We ran r2SCAN+rVV10 shifted to the HSE06 gap on TlBr2 (I41/a) and found that its static index of refraction (electronic only) is 2.13, its ion-clamped dielectric constant is 4.54, its real part of the complex refractive index at 589 nm is 2.32, its optical birefringence (λ → ∞) is 0.024, its birefringence Δn at 589 nm is 0.005 and its lowest photon energy with direct absorption coefficient α_dir ≥ 1 μm⁻¹ is 2.52 eV.